Calculated properties

KSc$_3$S$_5$ (space group Pnma, #62) / r²SCAN / density ρ 2.68 g/cc / energy relative to the most stable decomposition products -20 meV per atom / cohesive energy E$_c$ 5.22 eV/atom
Ba2CdAs2 (space group Cmc21) / r²SCAN / density ρ 5.42 g/cc / energy relative to the most stable decomposition products -70 meV per atom / cohesive energy E$_c$ 3.34 eV/atom